Simulation summary

compound & symmetry & theory & result \\
\hline
monoclinic Ni2PdGe2 & Pm & GGA-PBEsol & volume of the conventional unit cell 131.8 Å³; number of formula units Z 2; volume per atom 13.18 Å³ \\
hexagonal AlGa2Y6 & P-62m & r²SCAN & conventional cell volume 242.3 Å³; number of formula units Z 1 \\
tetragonal Al2Co & I4/mmm & GGA-PBE & unit cell volume (Z = 2) 77.33 Å³ \\
CoBr2 & P-3m1 & r2SCAN+rVV10 & unit cell volume 72.60 Å³; number of formula units Z 1; volume per atom 24.20 Å³ \\